At the GFN1-xTB (tight binding) level, Si5CGe4 (I-4m2) shows a G_Hill of 46.08 GPa, an E_VRH of 119.0 GPa, an elastic stiffness constant C11 of 170.1 GPa, an elastic stiffness constant C12 of 47.92 GPa and an elastic stiffness constant C13 of 69.71 GPa.